DFT results

Task: estimate the VASP (PBEsol, Makov-Payne) result for threefold-coordinated oxygen vacancy adjacent to Si and Al in ZrO₂ at Δμ(O) = −3 eV.
Answer: relaxation energy E_rel of the first electron 1.38 eV, first-electron optical trap depth 1.73 eV, U value of the defect -0.341 eV and binding energy Eb 1.69 eV